DFT results

## 1000-nm-thick Cd-containing Ga14In22N36 with a background doping of 1 × 10¹⁷ cm⁻³
VASP (HSE06 on PBE+U geometries) results
solar cell efficiency: 13.8 %